Values from experiment

- Ti (normal state, high-purity sample): Sommerfeld coefficient (measured) 3.36 mJ/(mol K²)
- CeIr2Si2: Sommerfeld coefficient (measured) 60 mJ/(mol K²)